Within OFR2, cubic CaZrO3 in Pm-3m is found to have a unit cell volume of 68.93 Å³, a number of atoms in the cell of 5 and a volume per atom of 13.79 Å³.